First-principles data

compound; symmetry; system; theory; remark; result
Si₀.₆₃La₀.₃₇O₀.₅₆N₀.₈₄ glass; -; -; r2SCAN+rVV10; a learned potential made the glass; density 4.55 g cm⁻³
Zr₂Ru; P3̄m1, No. 164; -; HSE06 hybrid DFT; -; lowest ω_opt(Γ) (< 0 if imaginary) 91.83 1/cm
Na₃PaGe₂Se₆; C2/m, No. 12; -; r2SCAN+rVV10; -; "principal EFG component Vzz at the Pa site 14.2 ×10²¹ V/m²; EFG asymmetry (Pa) 0.02; principal EFG component Vzz at the Ge site -1.04 ×10²¹ V/m²; EFG asymmetry (Ge) 0.02; Ge quadrupolar coupling magnitude 4.91 MHz; highest-frequency Ge NQR line 0.818 MHz"
Sc2InAlC; P4/mmm; -; r2SCAN meta-GGA; -; "lattice constant a 4.608 Å; lattice constant c 4.004 Å"
Cu2VO3(AsO4); Cc; temperature: 300; r2SCAN+U; -; "Γ_4ph/Γ_total of heat-carrying phonons at 300 K (r2SCAN+U, BTE) 39.9 %; thermal-conductivity-weighted median phonon mean free path Λ50 at 300 K (Boltzmann transport, r2SCAN with Hubbard U) 1.2 nm"
AlSiAs; Cm, No. 8; -; r2SCAN meta-GGA; -; "orientationally averaged electronic relative permittivity εr,∞ 9.632; directionally averaged long-wavelength refractive index 3.103"
Co₄₄P₂₅Fe₁₆Ta₁₅ glass; -; -; r2SCAN meta-GGA; a learned potential made the glass; "density 9.657 g cm⁻³; mean coordination number 11.815; average distance between bonded atoms 2.561 Å; energy of formation ΔEf -0.260 eV/atom"
SrGaO₂Cl; C2/m, No. 12; -; r2SCAN meta-GGA; -; "⟨V_Bader⟩(Sr) 17.8 Å3; ⟨V_Bader⟩(Ga) 8.4 Å3; ⟨V_Bader⟩(O) 14.8 Å3; ⟨V_Bader⟩(Cl) 32.8 Å3"
YCu₁₁Al; C2/m, No. 12; -; r2SCAN meta-GGA; -; D(EF) 0.36 per eV per atom
Sr₂YCu₂CrO₈; P4/mmm, No. 123; -; r2SCAN+U; -; density 5.83 g cm⁻³
SmN; Fm3̄m, No. 225; -; Boltzmann equation in r2SCAN; -; "coherence fraction κC/(κP + κC) at 300 K from r2SCAN BTE calculations 1.60 %; r2SCAN Boltzmann-transport lattice thermal conductivity anisotropy (highest/lowest direction) at 300 K 1.00; lattice thermal conductivity along the least conductive direction at 300 K (BTE, r2SCAN) 11.13 W/(m K); mean relative phonon linewidth at 300 K (BTE, r2SCAN) 2.77 %; r²SCAN-calculated mean κph at 300 K 11.1 W/(m K)"
YRhGa; Pnma, No. 62; -; r2SCAN meta-GGA; -; "principal EFG component Vzz at the Y site 3.11 ×10²¹ V/m²; EFG asymmetry (Y) 0.65; principal EFG component Vzz at the Rh site 4.51 ×10²¹ V/m²; EFG asymmetry (Rh) 0.25; principal EFG component Vzz at the Ga site 5.68 ×10²¹ V/m²; EFG asymmetry (Ga) 0.19"
MgCoO₃; Pnma, No. 62; -; HSE06 hybrid DFT; -; size of the largest magnetic moment inside any cobalt atomic sphere 0.97 μ_B
CuScHfS₄; Imma, No. 74; Zr-for-Sc substitution (Zr_Sc); DD-RSH-CAM; further charges may be stable; "(+1/0) level relative to the valence band maximum 1.20 eV; (+1/0) level's depth below the conduction band minimum 0.00 eV"
RhF₃; R3̄c, No. 167; H interstitial defect (Hᵢ), Δμ at the growth limit of lowest defect ΔHf; r2SCAN with HSE06 band edges; -; "formation energy at the VBM for charge state +1 -0.35 eV; formation energy at the VBM for charge state 0 1.71 eV"
C₁₆H₁₆N₂O₂Pd; P2₁/c, No. 14; -; r2SCAN+rVV10; -; "carbon 2p occupation number per atom 2.7; occupied C 2p band centre relative to the VBM -5.64 eV; oxygen 2p occupation number per atom 4.7; occupied O 2p band centre relative to the VBM -4.79 eV"
GaHf5S8; C2/m; -; r2SCAN meta-GGA; -; "principal EFG component Vzz at the Ga site -6.31 ×10²¹ V/m²; EFG asymmetry (Ga) 0.20; Ga quadrupolar coupling magnitude 26.1 MHz; highest-frequency Ga NQR line 13.1 MHz"
quartz (SiO₂); P3₂21, No. 154; H interstitial defect (Hᵢ); HSE06 hybrid DFT; -; "metastable (+1/0) level relative to the valence band maximum 5.57 eV; metastable (+1/0) level's depth below the conduction band minimum 2.21 eV; metastable (0/-1) level relative to the valence band maximum 4.68 eV; metastable (0/-1) level's depth below the conduction band minimum 3.11 eV"
Fddd TiSi2(001) on P63/mmc Ru(0001), fit 2; -; -; r2SCAN+rVV10; -; "work per unit area to separate the interface into two free surfaces 5.35 J/m^2; shortest distance across the interface 2.47 Å; contact potential difference Φ(film) − Φ(substrate) -1.36 eV"
MgTi₅Mn₄; P4/mmm, No. 123; -; r2SCAN meta-GGA; -; "ρλ along the worst axis 43.6 ×10⁻¹⁶ Ω m²; spin polarisation of the current -35 %"
BaPt₄Al₆; P6̄m2, No. 187; neutral Al vacancy (V_Al) (11-fold site), pure-element reservoirs, 33-atom supercell; PET-MAD-S 1.6 (machine-learned potential); -; defect formation energy 2.59 eV
Te₅₀Sb₂₇Ge₁₇Se₆ glass; -; -; r2SCAN+rVV10; a learned potential made the glass; "high-frequency dielectric constant 16.9; static dielectric constant 34.4"
LaYO₃; Ibca, No. 73; -; r2SCAN meta-GGA; -; specific heat capacity at 300 K 0.385 J g⁻¹ K⁻¹
Sr2Ru2Rh3B4; Fmmm; -; r2SCAN meta-GGA; -; "shear elastic modulus 77.0 GPa; Young's modulus E 198 GPa; lateral contraction ratio ν 0.28; density 7.65 g cm⁻³; hydrostatic bulk modulus 151 GPa; universal elastic anisotropy (AU) 0.34"
LaY₂ScSe₆; R3, No. 146; -; r2SCAN+rVV10; -; "highest lattice vibrational frequency 268 1/cm; highest zone-centre LO frequency 268 1/cm; mean vibrational frequency 135 1/cm; Debye temperature from the mean phonon frequency 259 K; widest phononic band gap 0 1/cm; ZPE 25.1 meV/atom"
InHfPSe6; P-1; -; r2SCAN+rVV10; -; calculated Eg 0.56 eV
Ti₆CoSe₂; P6̄2m, No. 189; -; r2SCAN meta-GGA; -; "N_3d(EF) of Ti in states/(eV·Ti atom) 0.77; N_3d(EF) of Co in states/(eV·Co atom) 0.52; N_4p(EF) of Se in states/(eV·Se atom) 0.028"
BiMgCdAlTe₂; P6₃mc, No. 186; -; r2SCAN+rVV10; -; net spin moment 0.00 μ_B/atom
W4MoCr5; P4/mmm; -; r2SCAN meta-GGA; -; "bare intraband plasma frequency ħω_p 5.14 eV; minimum Drude plasma frequency over polarization directions 4.76 eV; lowest plasmon excitation energy 12.13 eV; solar absorptance αs (opaque) 37 %; light transmittance τv of a 10 nm layer 13 %; hyperbolic spectral bandwidth Δ(ħω) 0.00 eV"
MgZnO₂; P3m1, No. 156; electron carriers; HSE06 with spin–orbit coupling; -; "thermopower S with 1e+18 carriers/cm³ at 300 K -342 μV/K; thermopower S with 1e+19 carriers/cm³ at 300 K -159 μV/K; thermopower S with 1e+20 carriers/cm³ at 300 K -44 μV/K"
GaZrBr5; C2/c; -; r2SCAN+rVV10; -; electron band mass 1.30 m₀
TiVInC; P6₃mc, No. 186; neutral interstitial Ti (Tiᵢ), pure-element reservoirs, 32-atom supercell; HSE06 hybrid DFT; doubtful: it includes the strain energy of another functional's geometry; defect formation energy 5.40 eV